Computed values

Within r²SCAN, quasi-harmonic to first order, at constant pressure, with the electrons' part, if any, MgHgO2 [R-3m] is found to have a C_p(300 K) from r2SCAN of 80.8 J/(mol K). Within r²SCAN, quasi-harmonic to first order, at constant pressure, with the electrons' part, if any, PtZrSi [#62] is found to have a C_p(300 K) from r2SCAN of 69.3 J/(mol K). CaZr4As5 [R-3m] was studied in r²SCAN, quasi-harmonic to first order, at constant pressure, with the electrons' part, if any, where its C_p(300 K) from r2SCAN equals 242 J/(mol K). LiNi3 [Pm-3m] was studied in r²SCAN, quasi-harmonic to first order, at constant pressure, with the electrons' part, if any, where its C_p(300 K) from r2SCAN equals 91.2 J/(mol K).